{"compound": "Na3AlS3", "space_group": "P2_1/c", "method": "r2SCAN meta-GGA", "second-order elastic constant C11 [GPa]": 48.9, "second-order elastic constant C12 [GPa]": 15.2, "second-order elastic constant C13 [GPa]": 22.5, "second-order elastic constant C22 [GPa]": 48.0, "second-order elastic constant C23 [GPa]": 22.7, "second-order elastic constant C33 [GPa]": 47.9}
{"compound": "LaMg3Ir2", "space_group": "C2/m", "method": "r2SCAN meta-GGA", "unscreened Drude plasma energy [eV]": 2.89, "lowest principal unscreened plasma frequency [eV]": 2.47, "ħω of the lowest plasmon [eV]": 11.61, "negative of the ratio of the real to the imaginary part of the permittivity at 633 nm": 0.13, "total solar absorptance of an opaque surface [%]": 40, "daylight transmission at 10 nm thickness [%]": 23}
{"compound": "PdBiSb", "space_group": "Pmn21", "method": "HSE06 hybrid DFT", "calculated Eg^SOC [eV]": 0.00}
{"compound": "tripotassium hydrogen diselenate", "space_group": "C2/c", "method": "r2SCAN meta-GGA", "ratio of bulk to shear moduli (K/G)": 1.92, "speed of longitudinal sound waves [km/s]": 3.78, "shear wave velocity [km/s]": 2.09, "mean sound speed [km/s]": 2.33, "θD [K]": 279, "κ_min [W/(m K)]": 0.72}
{"compound": "Bi3O4F", "space_group": "R-3m", "system": "holes", "method": "HSE06+SOC", "peak thermoelectric power factor per relaxation time at 300 K [×10¹⁰ W/(m K² s)]": 25, "peak thermoelectric power factor per relaxation time at 600 K [×10¹⁰ W/(m K² s)]": 40, "peak thermoelectric power factor per relaxation time at 900 K [×10¹⁰ W/(m K² s)]": 45}
{"compound": "Ac2HfP2N6", "space_group": "R-3m", "method": "r2SCAN meta-GGA", "principal component of the electric field gradient at the phosphorus site [×10²¹ V/m²]": -2.07, "(Vxx − Vyy)/Vzz at the P site": 0.00, "principal component of the electric field gradient at the nitrogen site [×10²¹ V/m²]": 1.61, "(Vxx − Vyy)/Vzz at the N site": 0.52, "absolute value of the nuclear quadrupole coupling constant of nitrogen [MHz]": 0.795, "highest NQR transition frequency for N [MHz]": 0.700}
{"compound": "C8H20F4O4Te", "space_group": "P2_1", "method": "HSE06 hybrid DFT", "calculated Eg (direct) [eV]": 5.87, "calculated Eg^SOC [eV]": 5.75, "calculated spin-orbit-corrected direct band-gap energy [eV]": 5.76}
{"compound": "In3GaP4", "space_group": "P-43m", "system": "(331) surface", "method": "r2SCAN meta-GGA", "remark": "may be polar", "E_surf [J/m^2]": 0.93}